Computed values

Task: estimate the DFT (r2SCAN) result for monoclinic Sn2GaBa2 (C2/m, no. 12).
Answer: computed bandgap 0.00 eV

Task: estimate the DFT (r2SCAN) result for tetragonal Al2Hf3 (P4_2/mnm, no. 136) (remark: metallic, and in good metals electrons carry most of the heat).
Answer: bulk-to-shear modulus ratio 1.62, longitudinal wave speed cL 4.72 km s⁻¹, shear wave velocity 2.75 km s⁻¹, average sound speed v_avg 3.05 km s⁻¹, Debye temp. 337 K and glass limit of κ_lat 0.78 W m-1 K-1